Computed values

r2SCAN+rVV10 gives silver lead mercury chloride (Ag2PbHgCl6) [R3, no. 146] an electric field gradient V_zz at Pb of 5.83 ×10²¹ V/m² and a Pb quadrupolar asymmetry parameter η_Q of 0.00.
r²SCAN predicts that yttrium platinum silicide (YPtSi) [I41md, no. 109] has an electric field gradient V_zz at Y of -1.57 ×10²¹ V/m², an Y quadrupolar asymmetry parameter η_Q of 0.24, an electric field gradient V_zz at Si of 2.33 ×10²¹ V/m² and a Si quadrupolar asymmetry parameter η_Q of 0.37.
r2SCAN+rVV10 gives ReSbO2F8 [P21/c, no. 14] an electric field gradient V_zz at Re of 24.4 ×10²¹ V/m², a Re quadrupolar asymmetry parameter η_Q of 0.89, an absolute value of the nuclear quadrupole coupling constant of rhenium of 1144 MHz and a maximum rhenium nuclear quadrupole resonance (NQR) frequency of 308 MHz.
r²SCAN gives Nb2WFe intermetallic [P4/mmm, no. 123] an electric field gradient V_zz at Nb of 2.00 ×10²¹ V/m², a Nb quadrupolar asymmetry parameter η_Q of 0.00, an absolute value of the nuclear quadrupole coupling constant of niobium of 15.5 MHz, a maximum niobium nuclear quadrupole resonance (NQR) frequency of 2.58 MHz, an electric field gradient V_zz at W of 8.15 ×10²¹ V/m² and a W quadrupolar asymmetry parameter η_Q of 0.00.